Simulation summary

Task: estimate the r2SCAN result for Cs3NbO8 (space group #121).
Answer: cell volume (24 atoms) 458.1 Å³

Q: What does r2SCAN+U+rVV10 give for Fr2Fe2Cl7 (space group #8)?
A: The cell volume is 769.1 Å³, the number of atoms in the cell is 22 and the volume per atom is 34.96 Å³.

Q: What does optB86b-vdW give for Tl2Hg3Se4 (space group #15)?
A: The cell volume (36 atoms) is 1012 Å³ and the volume per atom is 28.10 Å³.

Q: What does PBEsol give for FePt5 (space group #12)?
A: The cell volume (Z = 2) is 174.9 Å³ and the volume per atom is 14.57 Å³.